{"formula": "Mn3Ti3Se8", "sg": "R-3m", "xc": "DFT-r2SCAN", "net moment per formula unit [μB]": 0.00}
{"formula": "Mn3Fe", "sg": "Pmmm", "xc": "DFT-r2SCAN", "magnetic moment [μB/formula unit]": 5.6}
{"formula": "Na2ScTiO4", "sg": "P2/m", "xc": "DFT-HSE06", "remark": "another spin order may be lower", "magnetic moment per formula unit [μB]": 1.00}
{"formula": "SrCa2Ga", "sg": "Cmcm", "xc": "DFT-r2SCAN", "total magnetic moment per formula unit [μB]": 0.9}
{"formula": "FeGa", "sg": "Pm-3m", "xc": "WC", "total spin moment [μB/formula unit]": 0.75}
{"formula": "FeOF (iron(III) oxyfluoride)", "sg": "P41212", "xc": "DFT (LDA)", "remark": "not the ground state", "net moment per formula unit [μB]": 4.54}
{"formula": "Th2AgSi3", "sg": "P-6m2", "xc": "DFT-r2SCAN", "magnetic moment [μB/formula unit]": 0.00}
{"formula": "K2GaAlTe4", "sg": "I-4", "xc": "DFT-r2SCAN", "magnetic moment [μB per formula unit]": 0.00}
{"formula": "ErV2Ga4", "sg": "I4/mmm", "xc": "DFT-r2SCAN", "remark": "other calculations of this phase find no net moment", "total spin moment [μB per formula unit]": 3.11}
{"formula": "Co2Ni3Al4", "sg": "Pmmm", "xc": "DFT-r2SCAN", "remark": "another spin order may be lower", "total spin moment per formula unit [μB]": 4.55}
{"formula": "ErAs (erbium monoarsenide)", "sg": "Fm-3m", "xc": "DFT-r2SCAN", "remark": "4f moments left out", "net magnetic moment [μB/formula unit]": 0.00}
{"formula": "Mo3Sb7", "sg": "Im-3m", "xc": "DFT-PBE", "magnetic moment [μB/formula unit]": 0.00}
{"formula": "Ba2ErSbO6", "sg": "Fm-3m", "xc": "LDA+U", "remark": "other calculations of this phase find no net moment", "magnetic moment [μB/formula unit]": 3.01}
{"formula": "GdSbF6", "sg": "R3", "xc": "r2SCAN+rVV10", "magnetic moment per formula unit [μB]": 7.00}
{"formula": "BaCo2O3", "sg": "P2/m", "xc": "r2SCAN+rVV10", "remark": "another spin order may be lower", "net moment [μB/formula unit]": 2.15}
{"formula": "KFeO2", "sg": "Pbca", "xc": "r2SCANh", "remark": "in its own antiferromagnetic order", "total spin moment per formula unit [μB]": 0.00}